Computed values

LiAgSO4 (space group I-4) was studied in r2SCAN, where its conduction-band effective mass equals 0.63 m₀.

NiAlIO₆ (space group P4₂nm, tetragonal) was studied in r2SCAN, where its conduction-band effective mass equals 0.45 m₀.